Compound; Space group; Theory; Theoretical density [g/cc]; Average nearest-neighbor distance [Å]; Lattice parameter a [Å]; Average distance from the Sb site to its 6 nearest neighbors [Å]; measured
rock-salt ScSb; Fm-3m; GGA-PBEsol; 5.664; 2.902; 5.804; 2.902; a = 5.859 Å (NaCl type)